Calculated properties

At the r2SCAN level, ScCo2Si3 (C2/m, No. 12) shows an interband contribution to ε2 at 3 eV of 15 and an interband contribution to ε2 at 5 eV of 11.
According to r2SCAN+rVV10, EuRuB (P4/nmm) has an interband contribution to ε2 at 3 eV of 8.0 and an interband contribution to ε2 at 5 eV of 7.2.
At the r2SCAN level, CaSc4O6 (Cmcm, No. 63) shows an interband contribution to ε2 at 3 eV of 0.46 and an interband contribution to ε2 at 5 eV of 0.34.
According to r2SCAN, Ni6Zn2Ge (P-62m) has an interband contribution to ε2 at 3 eV of 8.6 and an interband contribution to ε2 at 5 eV of 8.5.
At the r2SCAN level, BaScGa2 (P4/mmm, No. 123) shows an interband contribution to ε2 at 0.5 eV of 21, an interband contribution to ε2 at 0.75 eV of 13, an interband contribution to ε2 at 1 eV of 14, an interband contribution to ε2 at 1.25 eV of 16, an interband contribution to ε2 at 1.5 eV of 21 and an interband contribution to ε2 at 2 eV of 23.
At the r2SCAN level, SrCa2Ag6 (P6/mmm, No. 191) shows an interband contribution to ε2 at 3 eV of 3.8 and an interband contribution to ε2 at 5 eV of 3.7.
According to r2SCAN, CsCl-type TiOs has an interband contribution to ε2 at 0.5 eV of 3.5, an interband contribution to ε2 at 0.75 eV of 0.91, an interband contribution to ε2 at 1 eV of 4.0, an interband contribution to ε2 at 1.25 eV of 8.3, an interband contribution to ε2 at 1.5 eV of 14 and an interband contribution to ε2 at 2 eV of 28.
At the r2SCAN level, La2Sc2Pt2O (I4/mmm, No. 139) shows an interband contribution to ε2 at 3 eV of 8.5 and an interband contribution to ε2 at 5 eV of 7.8.
According to r2SCAN, Ca2MgNi3As4 (P-4m2) has an interband contribution to ε2 at 0.5 eV of 60, an interband contribution to ε2 at 0.75 eV of 45, an interband contribution to ε2 at 1 eV of 24, an interband contribution to ε2 at 1.25 eV of 14, an interband contribution to ε2 at 1.5 eV of 10 and an interband contribution to ε2 at 2 eV of 4.3.
According to r2SCAN, ZnGa (Cmcm) has an interband contribution to ε2 at 3 eV of 11 and an interband contribution to ε2 at 5 eV of 1.7.
According to r2SCAN, Hf2Ni2Bi (P4/mbm) has an interband contribution to ε2 at 3 eV of 21 and an interband contribution to ε2 at 5 eV of 10.
At the r2SCAN level, Sr3Au3Sn2 (Cmcm) shows an interband contribution to ε2 at 3 eV of 8.3 and an interband contribution to ε2 at 5 eV of 5.3.
According to r2SCAN, Hf3NbZn12 (P4/mmm) has an interband contribution to ε2 at 3 eV of 11 and an interband contribution to ε2 at 5 eV of 13.
According to r2SCAN, Ca2NiB10 (Pbam, No. 55) has an interband contribution to ε2 at 0.5 eV of 5.6, an interband contribution to ε2 at 0.75 eV of 2.7, an interband contribution to ε2 at 1 eV of 2.8, an interband contribution to ε2 at 1.25 eV of 5.5, an interband contribution to ε2 at 1.5 eV of 13 and an interband contribution to ε2 at 2 eV of 18.
At the r2SCAN level, ScHf2AlC (P4/mmm, No. 123) shows an interband contribution to ε2 at 0.5 eV of 0.58, an interband contribution to ε2 at 0.75 eV of 2.2, an interband contribution to ε2 at 1 eV of 4.5, an interband contribution to ε2 at 1.25 eV of 7.4, an interband contribution to ε2 at 1.5 eV of 9.0 and an interband contribution to ε2 at 2 eV of 17.
According to r2SCAN, Zn2Ga3 (P-3m1, No. 164) has an interband contribution to ε2 at 0.5 eV of 121, an interband contribution to ε2 at 0.75 eV of 72, an interband contribution to ε2 at 1 eV of 54, an interband contribution to ε2 at 1.25 eV of 35, an interband contribution to ε2 at 1.5 eV of 23 and an interband contribution to ε2 at 2 eV of 19.